Simulation summary

| compound | symmetry | method | result |
|---|---|---|---|
| Ru6In5P | No. 71 | PBEsol | unit-cell volume 372.9 Å³; number of atoms in the cell 24 |
| GdAgMg8Hg22Te32 | Cm | r²SCAN+rVV10 | unit cell volume 4420 Å³; number of formula units Z 2 |
| La4GeSb2Se | No. 10 | r²SCAN+rVV10 | unit-cell volume (8 atoms) 257.0 Å³ |
| double perovskite Ca2FeWO6 | No. 14 | PBE | unit cell volume 237.4 Å³; number of atoms in the cell 20 |
| CoBe2 | No. 227 | PBE | unit cell volume 197.8 Å³; number of formula units Z 8; volume per atom 8.240 Å³ |
| Ta2C | No. 162 | r2SCAN | conventional cell volume 124.1 Å³; number of atoms in the cell 9 |
| B32 LiZn | - | r²SCAN+rVV10 | volume of the unit cell 225.0 Å³; number of atoms in the cell 16 |
| CaMgAu2Zn | F222 | MACE-MPA-0 (machine-learned potential) | conventional cell volume (Z = 4) 429.0 Å³ |
| ZnMn3O6 | No. 146 | r²SCAN+U | unit-cell volume (hexagonal axes, 30 atoms) 300.9 Å³; volume per atom 10.03 Å³ |
| Be4FeGe | No. 216 | MACE-MPA-0 (machine-learned potential) | unit cell volume (Z = 4) 212.0 Å³ |
| RuPdZnGa | No. 216 | PET-MAD-S 1.6 (machine-learned potential) | unit cell volume 217.4 Å³; number of formula units Z 4 |
| NaBC | No. 194 | r2SCAN | volume of the conventional unit cell (6 atoms) 56.70 Å³ |
| MnFePtAl | No. 216 | MACE-MPA-0 (machine-learned potential) | conventional cell volume (Z = 4) 216.7 Å³ |
| PbSnO3 | P4/mbm | rSCAN | unit cell volume 133.3 Å³; number of atoms in the cell 10 |
| ZnFe2Se4 | I-4 | r²SCAN+rVV10 | volume of the unit cell 324.7 Å³; number of formula units Z 2 |
| BaZn2Sn | R-3m | r²SCAN+SOC | conventional cell volume (hexagonal axes, 12 atoms) 327.4 Å³ |